Simulation summary

Sc2Se2S (space group C2/m) / hybrid DFT (HSE06) / computed energy gap: 1.45 eV
Cu2MgSiTe4 (space group I-42m) / r2SCAN+rVV10 / mean Cu Bader volume: 16.9 Å³ / mean Mg Bader volume: 7.8 Å³ / mean Si Bader volume: 17.1 Å³ / mean Te Bader volume: 40.1 Å³
RbKCdO2 (space group I4mm) / hybrid DFT (HSE06) / heat of formation: -1.05 eV per atom
non-crystalline SiC0.818 (2.476 g/cc) / DFT (r2SCAN) (remark: a learned potential made the glass) / total dielectric constant (electronic + ionic): 12.825
Bi4V2O11 (space group P-1), Si_{V} / r2SCAN with HSE06 band edges (remark: further charges may be stable) / FWHM at 300 K of the luminescence from electron capture by a centre of charge 0: 0.72 eV
Ba3InSe4Br (space group I4/mcm), N_{Se} / r2SCAN+rVV10 with HSE06 band edges / acceptor level (0/−1) above E_v: 1.23 eV / acceptor level (0/−1) below E_c: 1.92 eV
Li2O(111)/ZrS2(0001) junction / r2SCAN+rVV10 with HSE06 band edges / valence-band offset (film minus the substrate): 0.55 eV / conduction-band offset (film minus the substrate): 5.55 eV
Sn2SbSe (space group P4mm) / r2SCAN+rVV10 / C11: 102 GPa / C12: 45.3 GPa / C13: 15.9 GPa / C33: 68.1 GPa / C44: 3.5 GPa / C66: 55.2 GPa
ordered Hf0.25Ti0.75Zn (space group P4/mmm) / DFT (r2SCAN) / C11: 152 GPa / C12: 105 GPa / C13: 106 GPa / C33: 158 GPa / C44: 102 GPa / C66: 106 GPa
L10 TiRh / DFT (r2SCAN) / normalized volume derivative of the magnetic moment, (V/M)(dM/dV): 2.37
K3Pu2SbTe6 (space group C2/m) / r2SCAN+rVV10 shifted to the HSE06 gap / computed absorption onset relative to the band gap: 0.19 eV / direct absorption onset at α = 10 μm⁻¹: 3.23 eV / direct contribution to the absorption coefficient at 589 nm: 0.83 per μm / limiting efficiency of a 0.5-micrometre-thick solar cell based on the direct absorption spectrum: 18.1 %
Sr2TiNbO6 (space group C2/m) / hybrid DFT (HSE06) / computed energy gap: 0.00 eV
K2ZnTe2 (space group Ibam) / r2SCAN+rVV10 / rms vibrational amplitude of potassium along a single axis at T = 0 K: 0.068 Å / rms vibrational amplitude of zinc along a single axis at T = 0 K: 0.051 Å / rms vibrational amplitude of tellurium along a single axis at T = 0 K: 0.045 Å
La3YIn4Bi4Sb4 (space group Pm) / r2SCAN+rVV10 / shear modulus G: 33 GPa / Young's modulus E: 82 GPa
Rb2RuCl5F (space group I4mm) / r2SCAN+rVV10 / magnetic moment per atom: 0.00 μ_B/atom
BaAu5In2 (space group Immm) / DFT (r2SCAN) / plasma energy: 4.89 eV / Fermi velocity v_F (rms): 7.86 ×10⁵ m/s / product of electrical resistivity ρ and carrier mean free path λ: 17.0 ×10⁻¹⁶ Ω m² / lowest Drude plasma frequency: 4.54 eV / plasma frequency along the direction where it is highest: 5.31 eV / resistivity × MFP along the best axis: 15.0 ×10⁻¹⁶ Ω m²